- Zn3In2Te6 in R3: AMSET without the carriers' screening of phonons (r2SCAN's bands fitted to HSE06's, with spin-orbit coupling) share of polar phonons in the pure crystal's scattering of electrons at 900 K 94 %, ratio of the best axis's peak power factor with electrons at 900 K by AMSET to the worst axis's at that doping 7.0, peak power factor with electrons at 900 K by AMSET along the best axis 18.9 μW/(cm K²), conductivity with 10¹⁹ electrons per cm³ at 900 K by AMSET 76 S/cm, mobility with 10¹⁹ electrons per cm³ at 900 K by AMSET 47 cm²/(V s)